Simulation summary

Calculations on monoclinic Ba2 Nb1 O6 Sr1 (P21/c) with r²SCAN yield a magnetisation of 0.071 T and a spin polarisation at Fermi level of -100 %.
Calculations on tetragonal Ga1 Pd1 Pt1 Ti1 (I-4m2) with r²SCAN yield a magnetisation of 0.18 T and a spin polarisation at Fermi level of 42 %.
Calculations on tetragonal Eu1 Gd1 H4 (P4/mmm) with r²SCAN yield a magnetisation of 2.12 T and a spin polarisation at Fermi level of 54 %.
With r²SCAN+rVV10, we obtain for tetragonal As1 Ba2 Eu2 O1 Sb1 (I4mm) a magnetisation of 0.78 T and a spin polarisation at Fermi level of 66 %.
Calculations on tetragonal Ag3 Ba5 (P4/ncc) with r²SCAN yield a magnetisation of 0.002 T and a spin polarisation at Fermi level of 0.0 %.
With r²SCAN, we obtain for CrMnAl2 (P4mm) a magnetisation of 0.15 T and a spin polarisation at Fermi level of 35 %.
With r²SCAN, we obtain for orthorhombic Cu1 Mn1 S4 V1 (Imma) a magnetisation of 0.49 T and a spin polarisation at Fermi level of 100 %.
Calculations on cubic Fe4 In1 Y1 (F-43m) with r²SCAN yield a magnetisation of 1.21 T and a spin polarisation at Fermi level of -17 %.
With r²SCAN, we obtain for orthorhombic Mn3 Si4 Ti2 (Cmce) a magnetisation of 0.37 T and a spin polarisation at Fermi level of -2 %.
With r²SCAN+rVV10, we obtain for monoclinic Cl5 Fe1 La4 (C2/m) a magnetisation of 0.039 T and a spin polarisation at Fermi level of 34 %.
Calculations on monoclinic Ce1 Cl6 K2 Rb1 (P21/c) with r²SCAN+U yield a magnetisation of 0.034 T.
With r²SCAN, we obtain for K6RhF12 (P-1) a magnetisation of 0.099 T.